Simulation summary

Within SCAN+rVV10, GaAl4N5 (Immm) is found to have a unit cell volume of 168.0 Å³, a number of formula units Z of 2 and a volume per atom of 8.402 Å³.
Sc2InGaO6 (P-3m1, trigonal) was studied in DFT-LDA, where its unit cell volume equals 117.4 Å³ and its number of formula units Z equals 1.
In2GaAs2Sb (Imm2, orthorhombic) was studied in GGA-PBEsol, where its unit cell volume (Z = 2) equals 338.3 Å³.
CuSnCl3 (Pm, monoclinic) was studied in DFT-LDA, where its unit cell volume (5 atoms) equals 122.9 Å³.
rock-salt PbTe (Fm-3m) was studied in r²SCAN, where its unit cell volume equals 279.2 Å³ and its number of formula units Z equals 4.
Within WC, BaCaAgBi (F-43m, cubic) is found to have a unit cell volume (Z = 4) of 502.1 Å³ and a volume per atom of 31.38 Å³.
Within MACE-MPA-0 (machine-learned potential), NaCdBr3 (R-3, rhombohedral) is found to have a unit cell volume (hexagonal axes, Z = 6) of 915.3 Å³ and a volume per atom of 30.51 Å³.
Within r²SCAN, ZnCO3 (P4_122, tetragonal) is found to have a unit cell volume (20 atoms) of 286.2 Å³.
Within r²SCAN, Pd5Pb (P-3m1) is found to have a unit cell volume of 194.4 Å³ and a number of formula units Z of 2.
Within PET-OMat-S (machine-learned potential), TiTa2Te4 (C2/m, monoclinic) is found to have a unit cell volume (14 atoms) of 338.1 Å³ and a volume per atom of 24.15 Å³.
Within MACE-MPA-0 (machine-learned potential), cubic Ba2BiTaO6 (Fm-3m) is found to have a unit cell volume of 659.4 Å³, a number of formula units Z of 4 and a volume per atom of 16.49 Å³.
Within MACE-MPA-0 (machine-learned potential), Cr3PtN (Pm-3m, cubic) is found to have a unit cell volume (Z = 1) of 56.08 Å³ and a volume per atom of 11.22 Å³.